MoSi (P4/nmm) | r²SCAN | DOS at the Fermi level: 0.30 per eV per atom
LaAu₃Sn₂ (Immm) | r²SCAN | DOS at the Fermi level: 0.33 per eV per atom
Pa₂CoC₂ (I4/mmm) | r²SCAN | DOS at the Fermi level: 0.51 per eV per atom
LaYNiIr (Amm2) | r²SCAN | DOS at the Fermi level: 0.59 per eV per atom
Ba₂In₂Ge₂As (C2/m) | r²SCAN | DOS at the Fermi level: 0.25 per eV per atom
Ta₄VGe₃ (I4/mcm) | r²SCAN | DOS at the Fermi level: 0.35 per eV per atom
TiNbZn (C2/m) | r²SCAN | DOS at the Fermi level: 0.64 per eV per atom
TaPt2Zn2 (Cmmm) | r²SCAN | DOS at the Fermi level: 0.31 per eV per atom
La2PdZn4Ga3 (P-4m2) | r²SCAN | DOS at the Fermi level: 0.39 per eV per atom
LaCu₅Si₃ (Cmcm) | r²SCAN | DOS at the Fermi level: 0.37 per eV per atom
Ti₄Mo₃Ga (Pmmm) | r²SCAN | DOS at the Fermi level: 0.92 per eV per atom
BaAgCu₂F₈ (I4̄) | r2SCAN+U | DOS at the Fermi level: 0.35 per eV per atom